Calculated properties

## tetragonal barium ruthenium tantalum oxide Ba2RuTaO6 in P4/mmm
DFT-LDA results
conventional cell volume: 127.9 Å³
number of formula units Z: 1

## monoclinic NaGeO(AsO4) in C2/c
r2SCANh results
unit-cell volume (32 atoms): 350.7 Å³

## orthorhombic AlBN2 in Pmm2
rev-vdW-DF2 results
unit cell volume: 187.3 Å³
number of formula units Z: 4
volume per atom: 11.71 Å³

## monoclinic hafnium zirconium titanium nitride HfZrTiN3 in C2
GGA-PBEsol results
unit-cell volume (Z = 2): 131.0 Å³